1. C6H8CdN10S2 [No. 14]: r2SCAN+rVV10 B/G ratio 2.25, longitudinal wave velocity 3.71 km s⁻¹, vt 1.96 km s⁻¹, Debye sound velocity vD 2.19 km s⁻¹, Debye temperature 290 K, minimal lattice thermal conductivity (k_min) 0.84 W/m·K
2. Sc4Ni2PtZn [R-3m]: r²SCAN bulk modulus K 112 GPa
3. BaAcCrO4 [No. 107]: r2SCAN+U unsigned quadrupole coupling constant (QCC) of Cr 4.33 MHz, highest ν_NQR(Cr) 2.17 MHz, EFG tensor eigenvalue Vzz for Ac -17.2 ×10²¹ V/m², asymmetry parameter of the electric field gradient at Ac 0.00
4. V12NiGe3 [Pmmm]: r²SCAN avg. Bader vol. (V) 11.6 Å³, avg. Bader vol. (Ni) 15.9 Å³, avg. Bader vol. (Ge) 18.1 Å³